Computed values

schiavinatoite (NbBO₄) by r²SCAN -> a-axis thermal pressure coefficient at 300 K 2.6 MPa/K, temperature derivative of thermal pressure in the b direction at 300 K 2.6 MPa/K, ∂P_c/∂T at constant strain at 300 K 3.2 MPa/K
Zr-Ir compound Zr₅Ir₃ in #193 by r²SCAN -> a-axis thermal pressure coefficient at 300 K 4.9 MPa/K, temperature derivative of thermal pressure in the b direction at 300 K 4.9 MPa/K, ∂P_c/∂T at constant strain at 300 K 5.6 MPa/K
MnPtF6 in R-3 by r2SCAN+U -> a-axis thermal pressure coefficient at 300 K 1.3 MPa/K, temperature derivative of thermal pressure in the b direction at 300 K 1.3 MPa/K, ∂P_c/∂T at constant strain at 300 K 1.4 MPa/K
ε-dititanium nitride in #136 by r²SCAN -> a-axis thermal pressure coefficient at 300 K 3.5 MPa/K, temperature derivative of thermal pressure in the b direction at 300 K 3.5 MPa/K, ∂P_c/∂T at constant strain at 300 K 3.9 MPa/K